DFT results

cubic Hf-Mn-Pd compound Hf2MnPd [#225]
functional: r2SCAN
nearest neighbours (Hf–Mn): 2.79 Å
nearest neighbours (Hf–Pd): 2.79 Å

monoclinic Rb2CdPH [#11]
functional: r2SCAN+rVV10
electrons per atom (filled shells, H 1s): 1.6
band centre from the valence band top (filled shells, H 1s): -3.17 eV